Calculations on NiTeSe5 (P1) with r2SCAN+rVV10 yield a volume of the unit cell (Z = 9) of 1662 Å³.